According to r2SCAN, a (001)-oriented surface of BaSr (No. 227) (9.6 Å film) (remark: doubtful) has a DOS within ~0.2 eV of EF of 1.447 states/eV per atom.

According to LDA, Ga2Mg5Bi (No. 139) (+1.6% biaxial strain in the (001) plane, other dimensions held) has a DOS within ~0.2 eV of EF of 0.414 states/eV per atom.